Computed values

Compound	Symmetry	Functional	Volume of the conventional unit cell [Å³]	Number of atoms in the cell
tetragonal NaSrTeF	P4/nmm, No. 129	r2SCAN+rVV10	195.0	8